Ti2NbIn [P4/mmm] / GGA-PBEsol / cell volume 71.00 Å³ / number of formula units Z 1